First-principles data

Calculations on NaVO(PO4) (P21/c) with HSE06 yield a sizes of the largest moments within atomic spheres (V) of 0.73 μB. Calculations on VI2Br (Amm2) with HSE06 yield a sizes of the largest moments within atomic spheres (V) of 1.84 μB. With HSE06, we obtain for ZnCrAsO6 (P42nm) a sizes of the largest moments within atomic spheres (Cr) of 1.11 μB and a sizes of the largest moments within atomic spheres (O) of 0.10 μB. Calculations on CaLaFeMoO6 (Pc) with HSE06 yield a sizes of the largest moments within atomic spheres (Fe) of 3.96 μB and a sizes of the largest moments within atomic spheres (Mo) of 0.96 μB. Calculations on TaW2Se4S2 (R3m) with HSE06 yield a sizes of the largest moments within atomic spheres (Ta) of 0.38 μB. With HSE06, we obtain for Ni5AuSe8 (F-43m) a sizes of the largest moments within atomic spheres (Ni) of 1.30 μB, a sizes of the largest moments within atomic spheres (Au) of 0.15 μB and a sizes of the largest moments within atomic spheres (Se) of 0.14 μB. With HSE06, we obtain for Na2CdIrF8 (Cmmm) a sizes of the largest moments within atomic spheres (Ir) of 0.54 μB. Calculations on Fr2VCl5 (P4/mmm) with HSE06 yield a sizes of the largest moments within atomic spheres (V) of 1.76 μB. Calculations on Ba2Ni(OH)6 (P21/c) with HSE06 yield a sizes of the largest moments within atomic spheres (Ni) of 1.73 μB. With HSE06, we obtain for CsCu2CoBr8 (P-1) a sizes of the largest moments within atomic spheres (Co) of 2.59 μB, a sizes of the largest moments within atomic spheres (Cu) of 0.59 μB and a sizes of the largest moments within atomic spheres (Br) of 0.13 μB. Calculations on Zr3Se4 (C2/m) with HSE06 yield a sizes of the largest moments within atomic spheres (Zr) of 0.16 μB. Calculations on Rb2PbRhCl8 (P-1) with HSE06 yield a sizes of the largest moments within atomic spheres (Cl) of 0.18 μB and a sizes of the largest moments within atomic spheres (Pb) of 0.15 μB. With HSE06, we obtain for Rb3TlOs2O8 (P-3m1) a sizes of the largest moments within atomic spheres (Os) of 0.69 μB and a sizes of the largest moments within atomic spheres (O) of 0.17 μB. Calculations on GaCrTeO6 (P42nm) with HSE06 yield a sizes of the largest moments within atomic spheres (Cr) of 2.45 μB. With HSE06, we obtain for 8H-Ba2CrTaO6 a sizes of the largest moments within atomic spheres (Cr) of 2.39 μB. With HSE06, we obtain for NiZrBr6 (P-31m) a sizes of the largest moments within atomic spheres (Ni) of 1.62 μB. With HSE06, we obtain for Ba7Ca2Mn3Cr2O20 (C2/m) a sizes of the largest moments within atomic spheres (Mn) of 2.59 μB and a sizes of the largest moments within atomic spheres (Cr) of 0.76 μB. Calculations on SrIrVO6 (C2) with HSE06 yield a sizes of the largest moments within atomic spheres (Ir) of 0.79 μB and a sizes of the largest moments within atomic spheres (O) of 0.32 μB. Calculations on K2CuCdF6 (P4/mmm) with HSE06 yield a sizes of the largest moments within atomic spheres (Cu) of 0.84 μB. Calculations on NaUO2F2 (P21/c) with HSE06 yield a sizes of the largest moments within atomic spheres (U) of 0.89 μB. With HSE06, we obtain for TaMoO5 (C2/c) a sizes of the largest moments within atomic spheres (Mo) of 0.52 μB. With HSE06, we obtain for Cs3Mn2InCl9 (P-3m1) a sizes of the largest moments within atomic spheres (Mn) of 4.43 μB and a sizes of the largest moments within atomic spheres (In) of 0.29 μB. Calculations on NaSr2CrF8 (P21/c) with HSE06 yield a sizes of the largest moments within atomic spheres (Cr) of 2.41 μB. Calculations on ScNb2O6 (P21/c) with HSE06 yield a sizes of the largest moments within atomic spheres (Nb) of 0.24 μB.